First-principles data

When Nb$_{3}$AlC$_{2}$ (space group P6$_{3}$/mmc, No. 194) is calculated with r2SCAN meta-GGA, the unit cell volume (Z = 2) is 161.3 Å³.

We ran r2SCAN meta-GGA on fluorite-type radium fluoride and found that its unit cell volume (Z = 4) is 261.0 Å³.

When Ba$_{2}$IrO$_{4}$ (space group I4$_{1}$/acd, No. 142) is calculated with r2SCAN meta-GGA, the unit cell volume (56 atoms) is 864.1 Å³ and the volume per atom is 15.43 Å³.

We ran DFT (PBE) on wurtzite BP (space group P63mc) and found that its unit cell volume (4 atoms) is 47.04 Å³.

When Mg$_{4}$CuO$_{5}$ (space group I4/mmm, No. 139) is calculated with DFT (PBEsol), the unit cell volume (Z = 2) is 185.8 Å³.

We ran vdW-DF2 on antiferroelectric orthorhombic lead hafnate and found that its unit cell volume is 602.4 Å³ and its number of formula units Z is 8.

We ran r2SCAN meta-GGA on Al$_{3}$BC (space group P6$_{3}$/mmc, No. 194) and found that its unit cell volume is 123.1 Å³, its number of formula units Z is 2 and its volume per atom is 12.31 Å³.

We ran PET-MAD-S 1.6 (machine-learned potential) on Y$_{2}$ScInN$_{4}$ (space group Cm, No. 8) and found that its unit cell volume is 214.1 Å³ and its number of formula units Z is 2.

We ran DFT (PBEsol) on Rb3InH6 (space group Fm-3m) and found that its unit cell volume (Z = 4) is 752.2 Å³ and its volume per atom is 18.80 Å³.

We ran PET-MAD-S 1.6 (machine-learned potential) on TaVP2 (space group Pmm2) and found that its unit cell volume (4 atoms) is 58.12 Å³.

When Y$_{8}$Pd$_{24}$Al (space group Pm$\bar{3}$m, No. 221) is calculated with r2SCAN meta-GGA, the unit cell volume is 568.6 Å³ and the number of atoms in the cell is 33.

We ran MACE-MPA-0 (machine-learned potential) on Mg$_{5}$ZnO$_{6}$ (space group P4/mmm, No. 123) and found that its unit cell volume is 117.0 Å³ and its number of formula units Z is 1.

We ran DFT (PBEsol) on Cu$_{4}$Ga (space group I$\bar{4}$2m, No. 121) and found that its unit cell volume is 135.4 Å³ and its number of formula units Z is 2.

We ran MACE-MPA-0 (machine-learned potential) on Mn$_{2}$HfSnO$_{6}$ (space group R3, No. 146) and found that its unit cell volume (hexagonal axes) is 378.2 Å³ and its number of atoms in the cell is 30.

When Y2ScIn2 (space group P4/mbm) is calculated with r2SCAN+D3(BJ), the unit cell volume (Z = 2) is 269.6 Å³ and the volume per atom is 26.96 Å³.

We ran DFT (PBE) on CoAs2 (space group P21/c) and found that its unit cell volume (Z = 4) is 189.1 Å³.

We ran DFT (PBEsol) on SrSnHf2O6 (space group P4/mmm) and found that its unit cell volume is 137.3 Å³ and its number of atoms in the cell is 10.

We ran rVV10 on B2 MgAg (space group Pm$\bar{3}$m, No. 221) and found that its unit cell volume (Z = 1) is 37.20 Å³.

When HfZrNiAs (space group P21/m) is calculated with r2SCAN meta-GGA, the unit cell volume is 138.8 Å³, the number of formula units Z is 2 and the volume per atom is 17.35 Å³.

We ran HSE06 hybrid DFT on Ba$_{3}$PdO$_{4}$ (space group I4/mmm, No. 139) and found that its unit cell volume (Z = 2) is 288.7 Å³.

We ran HSE06 hybrid DFT on CsKMnF2Cl4 (space group I-4m2) and found that its unit cell volume (Z = 2) is 486.5 Å³.

We ran r2SCAN meta-GGA on Sc3Ga2Al (space group Cmmm) and found that its unit cell volume is 225.7 Å³, its number of atoms in the cell is 12 and its volume per atom is 18.81 Å³.

When GeSi$_{6}$C$_{7}$ (space group Imm2, No. 44) is calculated with DFT (PBEsol), the unit cell volume (28 atoms) is 295.7 Å³.

We ran DFT (PBEsol) on Ag$_{4}$Al$_{3}$GaTe$_{8}$ (space group Cm, No. 8) and found that its unit cell volume (32 atoms) is 965.4 Å³.